Simulation summary

BaCuSn (C2/m); r²SCAN (remark: metallic, and in good metals electrons carry most of the heat); ratio of bulk to shear moduli (K/G) 2.43; longitudinal sound velocity 3.11 km s⁻¹; speed of sound (transverse waves) 1.60 km s⁻¹; average elastic wave velocity vm 1.80 km s⁻¹; Debye temperature 172 K; minimum lattice thermal conductivity 0.36 W/(m K)
UOTe (P4/nmm); r²SCAN; real part of the dielectric constant at a wavelength of 633 nm 10; dielectric loss factor ε″ at 633 nm wavelength 9.8
C36H26S4 (P-1); r²SCAN+rVV10; theoretical energy gap 1.10 eV
TlSbP2S6 (P2_1), missing sulfur atom (v(S)), 2a position with (x, y, z) = (0.09, 0.7, 0.23); r²SCAN+rVV10 with HSE06 band edges; full width at half maximum of the emission band at 300 K for electron capture at charge +1 0.51 eV